DFT results

| Compound | Space group | Method | Maximum atomic-sphere spin moment excluding 4f moments [μB] |
|---|---|---|---|
| DyCo3Ga2 | P6/mmm | r²SCAN | 1.85 |